Compound; Space group; Theory; Result
Hf1 In1 N1 Ti1; P-3m1, no. 164; PET-MAD-S 1.6 (machine-learned potential); unit-cell volume (Z = 2) 125.4 Å³
TiCO3; P-3; r2SCAN+U+rVV10; unit-cell volume (80 atoms) 937.6 Å³
Co1 Ir1 La1; Imma, no. 74; vdW-DF-cx; "unit-cell volume 205.0 Å³; number of formula units Z 4"
Cs1 Ni3 Sn5; P6/mmm, no. 191; DFT (r2SCAN); "unit-cell volume 235.3 Å³; number of atoms in the cell 9; volume per atom 26.15 Å³"
Fe3 In5 O12; P-6m2, no. 187; DFT (r2SCAN); unit-cell volume (20 atoms) 243.6 Å³
Ta2Re2S7Te; P3m1; rev-vdW-DF2; "unit-cell volume 231.4 Å³; number of formula units Z 1"
Rb3K3Cu2O2; P-4m2; DFT-PBE; "unit-cell volume 332.8 Å³; number of formula units Z 1"
MnP-type palladium monogermanide; -; PET-MAD (a learned potential that was trained on r2SCAN), at its own relaxed structure and not DFT's; "unit-cell volume (Z = 4) 129.7 Å³; volume per atom 16.21 Å³"
N2 Ta1 Ti1; P-6m2, no. 187; PET-OMat-S (machine-learned potential); "unit-cell volume 40.70 Å³; number of formula units Z 1"
Hf3 N5 Sc2; C2/m, no. 12; DFT (r2SCAN); "unit-cell volume (20 atoms) 229.4 Å³; volume per atom 11.47 Å³"
HfPt6Ag; Amm2; MACE-MPA-0 (machine-learned potential); "unit-cell volume 779.7 Å³; number of atoms in the cell 48"
In1 La1 Pb1; I41md, no. 109; DFT (r2SCAN); "unit-cell volume 383.4 Å³; number of formula units Z 4"
ordered Cs0.5Li0.5I; Cmc21, no. 36; r2SCAN+rVV10; "unit-cell volume 1262 Å³; number of atoms in the cell 32"
Ac3 Cs1 K2 Te6; C2/m, no. 12; hybrid DFT (HSE06); "unit-cell volume 1046 Å³; number of atoms in the cell 24; volume per atom 43.58 Å³"
ScTaO4; Cmmm; WC; "unit-cell volume 141.8 Å³; number of formula units Z 2"
BaAlGa2Si; I4mm; hybrid DFT (HSE06); unit-cell volume (Z = 2) 222.8 Å³